DFT results

Within r2SCAN, GaAu3Sr2Ge4 (No. 115) is found to have a reflectance (λ = 450 nm) of 48 %, a reflectance (λ = 550 nm) of 54 %, a reflectance (λ = 633 nm) of 52 % and a reflectance (λ = 650 nm) of 53 %.